Calculated properties

compound	space group	case	theory	result
Ba2Mg(BO3)2	R-3m	-	r2SCAN meta-GGA	shear modulus 27.6 GPa; E 75.7 GPa; Poisson's ratio 0.37; density ρ 5.05 g/cm³; bulk modulus 88.6 GPa; A^U 11
Ti2Co2Ir2GaAl	P-4m2	(100) surface, ending in TiCoIrAl over TiCoIrGa	r2SCAN meta-GGA	work function Φ 4.57 eV
CdI2-type GeI2	-	-	r²SCAN+rVV10	bulk elastic modulus 18 GPa
HfNbCSn	P-6m2, No. 187	on the lattice of VNbCSn	r²SCAN+SOC	DOS within ~0.2 eV of EF 0.510 states/eV per atom
CaRbAs	P4/nmm, No. 129	-	r²SCAN's bands fitted to HSE06's (with spin-orbit coupling)	input bandgap (HSE06+SOC) 2.09 eV
Zn3CuPt	C2/c, No. 15	-	r2SCAN meta-GGA	shear modulus 42.4 GPa; E 116 GPa; Poisson's ratio 0.37; density ρ 11.2 g/cm³; bulk modulus 148 GPa; A^U 2.6
HfNa2Se2S	C2/m, No. 12	-	r2SCAN meta-GGA	calculated bandgap 2.01 eV
MoRb2BrCl6	P1, No. 1	-	r²SCAN+U+rVV10	energy above the ground-state hull 141 meV/atom; density ρ 2.98 g/cm³
HgCaBaP2	Cmc2_1, No. 36	-	r²SCAN+rVV10 shifted to the HSE06 gap	na(589 nm) 3.85; RI at 589 nm (along b) 3.91; refractive index at 589 nm for light polarized along c 3.60
MoW3C4	Amm2, No. 38	-	DFT (PBEsol)	formation energy -0.24 eV atom⁻¹
Ga4Zn3PdY2	P-4m2, No. 115	-	r2SCAN meta-GGA	per-atom electron population of the occupied Y(4d) states 2.2; occupied Y 4d band center relative to the Fermi level -2.28 eV; per-atom electron population of the occupied Pd(4d) states 9.3; occupied Pd 4d band center relative to the Fermi level -3.36 eV; per-atom electron population of the occupied Zn(3d) states 9.9; occupied Zn 3d band center relative to the Fermi level -7.75 eV
AgCN4H4	P-1, No. 2	-	r²SCAN+rVV10	effective mass of conduction electrons along a direction inclined 12° to the reciprocal lattice vector a* 0.77 m0; effective electron mass along a direction 12° from [010] 1.7 m0; me* at 17° from the ab-plane normal 7.7 m0